Nb2W4Mo3 (P-3m1) by r²SCAN+SOC → conventional cell volume 145.9 Å³, number of formula units Z 1
Sr2Pt3AuAl4 (P-4m2) by r²SCAN → unit cell volume 201.4 Å³, number of atoms in the cell 10
Hf3ZrO8 (P-4m2) by GGA-PBE → unit cell volume 136.3 Å³, number of formula units Z 1
LuScTe (P4/nmm) by GGA-PBEsol → cell volume V (Z = 2) 138.4 Å³, volume per atom 23.07 Å³
AgCuGa (P3m1) by PET-OMat-S (machine-learned potential) → unit cell volume 46.67 Å³, number of atoms in the cell 3
K3MoO5 (I4/mmm) by r²SCAN → conventional cell volume 716.4 Å³, number of formula units Z 4
RbCaReO5 (Cmcm) by r²SCAN → unit cell volume 531.5 Å³, number of formula units Z 4
Ag4TiTe4 (I-42m) by r²SCAN → unit-cell volume 530.2 Å³, number of atoms in the cell 18
Cs2Mg(CO3)2 (R-3m) by r²SCAN → unit cell volume (hexagonal axes) 523.4 Å³, number of atoms in the cell 33
BaEu2PtO5 (P-4b2) by r²SCAN → unit cell volume (Z = 2) 265.0 Å³, volume per atom 14.72 Å³
Ti3HfCN3 (P4/mmm) by GGA-PBEsol → cell volume (8 atoms) 81.05 Å³
LaB2 (P6/mmm) by r²SCAN → cell volume 41.49 Å³, number of atoms in the cell 3, volume per atom 13.83 Å³
BaAg5 (P6/mmm) by GGA-PBEsol → unit cell volume (Z = 1) 129.9 Å³
Cs3Rb2PuO6 (C2/m) by r²SCAN+U → unit cell volume 527.3 Å³, number of atoms in the cell 24
Na2CdSbH (P4/mmm) by GGA-PBEsol → cell volume V (Z = 1) 95.99 Å³
Ta2NbW5 (I4/mmm) by r²SCAN → unit cell volume (Z = 2) 264.5 Å³
NaLi2AlH6 (C2/c) by r²SCAN → cell volume 362.8 Å³, number of atoms in the cell 40, volume per atom 9.070 Å³
Ti4Rh3Au5 (C2/m) by HISS → unit-cell volume 375.1 Å³, number of atoms in the cell 24, volume per atom 15.63 Å³
YCuSnSe2S (Cc) by BEEF-vdW → unit cell volume (24 atoms) 590.4 Å³
In2SbAs (I-42d) by GGA-PBEsol → volume of the conventional unit cell 390.4 Å³, number of formula units Z 4
Ba2OsBiO6 (R-3) by mBEEF (remark: not the ground state) → unit cell volume (hexagonal axes, 30 atoms) 463.9 Å³
Ta3Ni4 (I4/mmm) by MACE-MPA-0 (machine-learned potential) → cell volume (Z = 2) 196.2 Å³
Be6W5O20(O2)2 (P-4) by r²SCAN → volume of the unit cell (35 atoms) 729.4 Å³, volume per atom 20.84 Å³
Fe4Sn3Ge (P4/mmm) by GGA-PBEsol → volume of the unit cell (8 atoms) 111.4 Å³